Computed values

## ScCu2 (I4/mmm)
r²SCAN results
stiffness matrix element C11: 142 GPa
stiffness matrix element C12: 101 GPa
stiffness matrix element C13: 86.7 GPa
stiffness matrix element C33: 180 GPa
stiffness matrix element C44: 50.9 GPa
stiffness matrix element C66: 98.6 GPa

## Ag3GeF7 (Cm)
r²SCAN results
stiffness matrix element C11: 46.1 GPa
stiffness matrix element C12: 38.6 GPa
stiffness matrix element C13: 42.1 GPa
stiffness matrix element C22: 67.9 GPa
stiffness matrix element C23: 52.7 GPa
stiffness matrix element C33: 69.3 GPa

## Ba2Co(SeO3)2Cl2 (Pnnm)
r2SCAN+U results
stiffness matrix element C11: 82.5 GPa
stiffness matrix element C12: 42.9 GPa
stiffness matrix element C13: 32.2 GPa
stiffness matrix element C22: 64.2 GPa
stiffness matrix element C23: 41.5 GPa
stiffness matrix element C33: 117 GPa

## PrTi2Al20 (Fd-3m)
r²SCAN results
stiffness matrix element C11: 165 GPa
stiffness matrix element C12: 57.7 GPa
stiffness matrix element C44: 71.9 GPa

## ErAu (Pm-3m)
r²SCAN results
stiffness matrix element C11: 150 GPa
stiffness matrix element C12: 79.2 GPa
stiffness matrix element C44: 38.7 GPa

## beta-niobium oxynitride
r²SCAN results
stiffness matrix element C46: -3.4 GPa

## Mn2Al13 (P-1)
r²SCAN results
stiffness matrix element C24: 0.4 GPa
stiffness matrix element C25: -3.5 GPa
stiffness matrix element C26: -1.4 GPa
stiffness matrix element C34: -11.6 GPa
stiffness matrix element C35: 0.7 GPa
stiffness matrix element C36: -11.0 GPa

## ordered Hf0.5Zr0.5RhSb (R3m)
r²SCAN results
stiffness matrix element C11: 246 GPa
stiffness matrix element C12: 105 GPa
stiffness matrix element C13: 103 GPa
stiffness matrix element C33: 248 GPa
stiffness matrix element C44: 67.8 GPa
stiffness matrix element C14: -3.6 GPa

## YAu8Al4 (I4/mmm)
r²SCAN results
stiffness matrix element C11: 190 GPa
stiffness matrix element C12: 95.1 GPa
stiffness matrix element C13: 81.3 GPa
stiffness matrix element C33: 159 GPa
stiffness matrix element C44: 19.4 GPa
stiffness matrix element C66: 42.0 GPa

## SrInF5 (C2/c)
r²SCAN results
stiffness matrix element C11: 152 GPa
stiffness matrix element C12: 65.6 GPa
stiffness matrix element C13: 80.0 GPa
stiffness matrix element C22: 161 GPa
stiffness matrix element C23: 63.3 GPa
stiffness matrix element C33: 128 GPa

## PdGeSe3 (C2/m)
r2SCAN+rVV10 results
stiffness matrix element C44: 22.1 GPa
stiffness matrix element C55: 5.5 GPa
stiffness matrix element C66: 7.8 GPa
stiffness matrix element C15: 0.3 GPa
stiffness matrix element C25: -0.5 GPa
stiffness matrix element C35: 0.0 GPa

## NbNiTe5 (Cmcm)
r2SCAN+rVV10 results
stiffness matrix element C44: 3.7 GPa
stiffness matrix element C55: 39.6 GPa
stiffness matrix element C66: 11.7 GPa

## IrP2O7 (P-1)
r²SCAN results
stiffness matrix element C11: 159 GPa
stiffness matrix element C12: 52.3 GPa
stiffness matrix element C13: 62.6 GPa
stiffness matrix element C22: 104 GPa
stiffness matrix element C23: 70.4 GPa
stiffness matrix element C33: 120 GPa

## C11H8BrNO3 (P-1)
r2SCAN+rVV10 results
stiffness matrix element C44: 9.8 GPa
stiffness matrix element C55: 8.7 GPa
stiffness matrix element C66: 5.9 GPa
stiffness matrix element C14: 0.0 GPa
stiffness matrix element C15: -1.1 GPa
stiffness matrix element C16: -0.3 GPa

## ZnNbO3F (C2/m)
r²SCAN results
stiffness matrix element C44: 37.8 GPa
stiffness matrix element C55: 32.3 GPa
stiffness matrix element C66: 15.0 GPa
stiffness matrix element C15: 10.5 GPa
stiffness matrix element C25: -3.1 GPa
stiffness matrix element C35: -5.1 GPa

## Sc2RuGeSi (C2/m)
r²SCAN results
stiffness matrix element C11: 213 GPa
stiffness matrix element C12: 87.3 GPa
stiffness matrix element C13: 63.9 GPa
stiffness matrix element C22: 213 GPa
stiffness matrix element C23: 81.6 GPa
stiffness matrix element C33: 226 GPa